Calculated properties

Ag2AsLi5 in P4/mmm, No. 123
functional: DFT (r2SCAN)
ρ: 4.42 g/cc
energy relative to the most stable decomposition products: 105 meV per atom
atomization energy per atom: 2.45 eV atom⁻¹
density of states at the Fermi level: 0.18 per eV per atom